* FeTh2Se5 (C2/c): r2SCAN meta-GGA isochoric specific heat at 298 K 0.211 J/(g K)
* MnRb2Se2 (Ibam): r2SCAN+rVV10 isochoric specific heat at 298 K 0.315 J/(g K)
* SnGaCuSe4 (I-4): r2SCAN+rVV10 isochoric specific heat at 298 K 0.292 J/(g K)
* BeCsCl3 (C2/m): r2SCAN+rVV10 isochoric specific heat at 298 K 0.444 J/(g K)